Within DFT (r2SCAN), Hf₂VGe₂ [No. 127] is found to have an average Hf Bader charge of 1.35 e, an average V Bader charge of 0.54 e and an average Ge Bader charge of -1.62 e.

Within r2SCAN+rVV10, K₃Al₂Bi₃ [No. 63] is found to have an average K Bader charge of 0.76 e, an average Al Bader charge of 1.30 e and an average Bi Bader charge of -1.63 e.

C₁₄H₁₀Hg₂S₂ [No. 2] was studied in r2SCAN+rVV10, where its average Hg Bader charge equals 0.60 e, its average C Bader charge equals -0.16 e, its average H Bader charge equals 0.05 e and its average S Bader charge equals 0.26 e.

Within DFT (r2SCAN), Ni₅Ga₃Sn₂ [No. 63] is found to have an average Ni Bader charge of -0.36 e, an average Ga Bader charge of 0.32 e and an average Sn Bader charge of 0.42 e.

LaAu₂In [No. 194] was studied in DFT (r2SCAN), where its average La Bader charge equals 1.64 e, its average Au Bader charge equals -0.98 e and its average In Bader charge equals 0.31 e.

La₅AlSe₄ [No. 87] was studied in r2SCAN+rVV10, where its average La Bader charge equals 1.49 e, its average Al Bader charge equals -1.57 e and its average Se Bader charge equals -1.47 e.

Ag₇Ga [No. 225] was studied in DFT (r2SCAN), where its average Ag Bader charge equals -0.04 e and its average Ga Bader charge equals 0.26 e.

Rh₂GeP [No. 26] was studied in DFT (r2SCAN), where its average Rh Bader charge equals -0.22 e, its average Ge Bader charge equals 0.51 e and its average P Bader charge equals -0.07 e.

Within r2SCAN+U, Ca2CoWO6 [R3] is found to have an average Ca Bader charge of 1.62 e, an average Co Bader charge of 1.44 e, an average W Bader charge of 3.17 e and an average O Bader charge of -1.31 e.

Cu₆TaNbSe₈ [No. 216] was studied in DFT (r2SCAN), where its average Cu Bader charge equals 0.35 e, its average Ta Bader charge equals 1.67 e, its average Nb Bader charge equals 1.55 e and its average Se Bader charge equals -0.67 e.

Within r2SCAN+rVV10, Bi₃P [No. 160] is found to have an average Bi Bader charge of 0.23 e and an average P Bader charge of -0.70 e.

C₆H₅IO [No. 14] was studied in r2SCAN+rVV10, where its average C Bader charge equals -0.08 e, its average H Bader charge equals 0.07 e, its average O Bader charge equals -1.10 e and its average I Bader charge equals 1.20 e.

VPd₆Hg [No. 123] was studied in DFT (r2SCAN), where its average V Bader charge equals 1.33 e, its average Pd Bader charge equals -0.24 e and its average Hg Bader charge equals 0.10 e.

Within DFT (r2SCAN), MgAgGa [No. 187] is found to have an average Mg Bader charge of 1.59 e, an average Ag Bader charge of -0.97 e and an average Ga Bader charge of -0.62 e.

Within DFT (r2SCAN), BaPt4Ge4 [I4/m] is found to have an average Ba Bader charge of 1.42 e, an average Pt Bader charge of -0.90 e and an average Ge Bader charge of 0.55 e.

LiAc3Cr2O9 [C2] was studied in r2SCAN+U, where its average Li Bader charge equals 0.90 e, its average Cr Bader charge equals 2.04 e, its average Ac Bader charge equals 2.29 e and its average O Bader charge equals -1.32 e.